| Compound | Space group | Method | Intensity reflection coefficient at 450 nm [%] | Intensity reflection coefficient at 550 nm [%] | Intensity reflection coefficient at 633 nm [%] | Intensity reflection coefficient at 650 nm [%] |
|---|---|---|---|---|---|---|
| LaNi₂SnGe | P4/nmm, #129 | r²SCAN | 39 | 46 | 48 | 47 |
| Ca₂ScRh₅Si₂ | P4/mbm, #127 | r²SCAN | 38 | 47 | 51 | 52 |
| TcO₂F | Imma, #74 | r²SCAN | 17 | 63 | 64 | 64 |
| Ba₂SrTe₂ | P4/mbm, #127 | r2SCAN+rVV10 | 18 | 17 | 24 | 25 |
| Y₃NiPd | C2/m, #12 | r²SCAN | 51 | 56 | 55 | 56 |
| MgPd₃Ga₂ | P4/mmm, #123 | r²SCAN | 41 | 46 | 71 | 75 |
| Ti₃PtN | Pm3̄m, #221 | r²SCAN | 44 | 53 | 56 | 55 |
| Sr2ZnGeSi2 | P63/mmc | r²SCAN | 35 | 39 | 42 | 43 |
| SrPdSi2 | Cmcm | r²SCAN | 35 | 39 | 49 | 50 |
| Ca₂Rh₄AgSb₃ | P4̄m2, #115 | r²SCAN | 47 | 51 | 55 | 56 |
| Rh₅Ir₇ | C2/m, #12 | r²SCAN | 74 | 76 | 79 | 80 |
| Y2ZrPt9 | P4/mmm | r²SCAN | 63 | 61 | 56 | 56 |
| TaNb | Pm-3m | r²SCAN | 49 | 43 | 50 | 53 |
| AgTeSe₂ | Pmn2₁, #31 | r2SCAN+rVV10 | 29 | 29 | 33 | 34 |
| Tb4IrIn | F-43m | r²SCAN | 54 | 49 | 45 | 45 |
| Ga₃Se₄ | P4̄3m, #215 | r2SCAN+rVV10 | 24 | 14 | 8 | 6 |
| TaMnCo₄ | F4̄3m, #216 | r²SCAN | 55 | 57 | 61 | 60 |
| NdRh₂Si₂ | I4/mmm, #139 | r²SCAN | 38 | 51 | 54 | 55 |
| Ti₅Ir₃ | P4/mmm, #123 | r²SCAN | 53 | 58 | 56 | 56 |
| YFe₂Co₂ | I4/mmm, #139 | r²SCAN | 52 | 58 | 57 | 57 |
| YIrPdIn | F4̄3m, #216 | r²SCAN | 44 | 42 | 52 | 55 |
| Ca2Mg3Ga | Cm | r²SCAN | 68 | 65 | 71 | 72 |
| Ag2Au3In2 | C2/m | r²SCAN | 76 | 82 | 81 | 80 |
| HfZn12 | I4/mmm | r²SCAN | 65 | 60 | 58 | 58 |
| Mg₂GaAl₉ | P4/mmm, #123 | r²SCAN | 90 | 89 | 87 | 85 |
| SrCuAu11 | C2/m | r²SCAN | 47 | 61 | 70 | 72 |
| La₂YNi₂B₂N₃ | I4/mmm, #139 | r²SCAN | 33 | 31 | 32 | 32 |
| ScHfAu₂Ga₂ | P6̄m2, #187 | r²SCAN | 44 | 52 | 55 | 55 |
| Ba2Ag6AuZn | C2/m | r²SCAN | 58 | 65 | 67 | 68 |
| HfZrTi | P6₃/mmc, #194 | r²SCAN | 56 | 59 | 57 | 57 |
| BaIrAuGa₂ | P4/mmm, #123 | r²SCAN | 44 | 40 | 40 | 40 |
| La₂RhZn₇ | P4̄m2, #115 | r²SCAN | 56 | 58 | 65 | 66 |